DFT results

AlLaCaSiN₄ (P2₁) was studied in HSE, where its volume of the conventional unit cell (16 atoms) equals 211.8 Å³ and its volume per atom equals 13.24 Å³.